Computed values

Q: What does r2SCAN+D4 give for Si2Se (Cmcm)?
A: The relative weight of four-phonon processes in the scattering of heat-conducting phonons at room temperature (r2SCAN Boltzmann transport) is 12.2 % and the cutoff MFP giving half of the total lattice thermal conductivity at room temperature by the BTE with the r2SCAN meta-GGA is 53.1 nm.

Task: estimate the r2SCAN result for LaP (P63/mmc) (temperature: 300).
Answer: relative weight of four-phonon processes in the scattering of heat-conducting phonons at room temperature (r2SCAN Boltzmann transport) 6.0 % and cutoff MFP giving half of the total lattice thermal conductivity at room temperature by the BTE with the r2SCAN meta-GGA 53.0 nm

Q: What does r2SCAN+rVV10 give for ZrTeSe2 (P21/m) (temperature: 300)?
A: The relative weight of four-phonon processes in the scattering of heat-conducting phonons at room temperature (r2SCAN Boltzmann transport) is 4.0 % and the cutoff MFP giving half of the total lattice thermal conductivity at room temperature by the BTE with the r2SCAN meta-GGA is 47.4 nm.